DFT results

r2SCAN predicts that Li2CdGe3 in P3m1 has a ΔH$_f$ of -0.1 eV per atom. HSE06 gives monoclinic BaMnAlF$_7$ in C2/c a magnitude of the largest Mn magnetic moment within atomic spheres of 4.24 μB.